When Nb3 O1 [R-3c] is calculated with r2SCAN, the volume of the unit cell (hexagonal axes) is 357.1 Å³, the number of atoms in the cell is 24 and the volume per atom is 14.88 Å³.

When Cu2 Ga1 Sr1 Zn1 [Imm2] is calculated with r2SCAN, the unit cell volume (Z = 2) is 187.6 Å³.

We ran PBE on Al2 Ga1 In1 Sb4 [P-4m2] and found that its unit cell volume (8 atoms) is 253.1 Å³ and its volume per atom is 31.64 Å³.

When Ce1 Cl1 Te1 [P4/nmm] is calculated with r²SCAN+rVV10, the volume of the unit cell (Z = 2) is 165.9 Å³ and the volume per atom is 27.65 Å³.

We ran HSE06 on K5PdAgO2 [P4/mmm] and found that its unit cell volume (9 atoms) is 266.0 Å³.

We ran r²SCAN+U on SrCu3O4 [P4/mmm] and found that its cell volume (8 atoms) is 106.4 Å³ and its volume per atom is 13.30 Å³.

We ran PET-OMat-S+D3(BJ) (machine-learned potential) on Gd1 S2 [P2_1/c] and found that its cell volume V (12 atoms) is 238.3 Å³ and its volume per atom is 19.86 Å³.

When Hg2 O7 S2 [C2] is calculated with r²SCAN+D4, the volume of the unit cell (Z = 2) is 318.8 Å³ and the volume per atom is 14.49 Å³.

We ran PBE on ThCuSi [P63/mmc] and found that its unit cell volume (Z = 2) is 121.9 Å³.

When K3 S4 Ta1 [P-43m] is calculated with PET-MAD-S 1.6 (machine-learned potential), the unit cell volume is 466.4 Å³, the number of formula units Z is 1 and the volume per atom is 58.30 Å³.

We ran LDA on Si5 Sn1 [P3m1] and found that its unit cell volume (Z = 1) is 129.2 Å³.

We ran WC on Ca2MgMoO6 [Fm-3m] and found that its cell volume V (Z = 4) is 466.8 Å³.